Q: What does r²SCAN with hybrid band edges give for a-Al$_{0.9}$Lu$_{0.1}$O$_{1.5}$ on a GaN substrate (remark: a learned potential made the glass)?
A: The hole barrier from GaN into Al$_{0.9}$Lu$_{0.1}$O$_{1.5}$ is 1.302 eV.